Computed values

| Crystal | Space group | Case | Functional | Remark | Result |
|---|---|---|---|---|---|
| Tl2CaFeF6 | I4/mmm | - | r2SCAN+U | - | m*_DOS (electrons) 0.43 m0; effective density of states in the conduction band at 300 K 7e+18 cm^-3; E(next same-spin CB) − E(lowest CB) 1.08 eV; spin splitting between the conduction band edges 0.05 eV; hole effective mass 38 m0; hole density-of-states effective mass 17 m0 |
| Ba5Sr4In4 | I4/m | (110) surface, ending in Ba over In | r²SCAN | - | surface formation energy 0.6 J m⁻² |
| amorphous Si88B12 oxynitride with 79% N | - | - | r2SCAN with HSE06's shift | a learned potential made the glass | calculated Tauc-plot optical bandgap 4.674 eV; optical constant n at 633 nm 1.956 |
| HfZrO | P21/c | - | r²SCAN | - | formation energy -1.9 eV/atom |
| Ag2HgGeSeS3 | Cm | - | r²SCAN | - | E_hull 14 meV per atom; crystal binding energy relative to isolated atoms 2.96 eV/atom; density ρ 5.77 g/cm3; E_form (SOC) -0.278 eV/atom |
| InSbSe | Cm | - | HSE06 | - | calculated minimum vertical gap between the valence and conduction bands 1.95 eV; calculated fundamental gap including spin–orbit effects 1.44 eV; calculated direct gap Eg,dir with spin-orbit coupling included 1.84 eV |
| Sr2CaPbSe4 | P2/m | - | r2SCAN+rVV10 shifted to the HSE06 gap | - | refractive index along the a axis at 589 nm 2.64; RI (λ = 589 nm, ⊥ ab plane) 2.68; refractive index for 589 nm light polarised parallel to the b-axis 2.69 |
| MgZnSe2 | P-4m2 | selenium self-interstitial (Se_{i}) | r2SCAN+rVV10 with HSE06 band edges | further charges may be stable | no. of unpaired e⁻ (charge +2) 0.00; no. of unpaired e⁻ (charge +1) 1; no. of unpaired e⁻ (charge 0) 0.00; no. of unpaired e⁻ (charge -2) 0.00 |
| tin(110)/strontium oxide (100) | - | - | r2SCAN+rVV10 | this method failed a lab check: work of separation | work of separation (WoS) 0.597 J m⁻² |
| MgBeSe2 | I-42d | magnesium self-interstitial (Mg_{i}), under the most favorable growth conditions for the defect | r2SCAN with HSE06 band edges | further charges may be stable | defect formation energy at mid-gap 2.45 eV |
| Li7NbO6 | R3 | - | r²SCAN | - | clamped-ion dielectric permittivity ε(∞) 3.39; ionic contribution to the dielectric constant 10.2; refractive index 1.84; n_max − n_min 0.047; reflectance in the transparent region below the gap 0.088; clamped-ion polarisability 13.6 Å³ per formula unit |
| Cs2RbPtO2 | Pnnm | - | HSE06 | - | calculated electronic band gap 1.6 eV |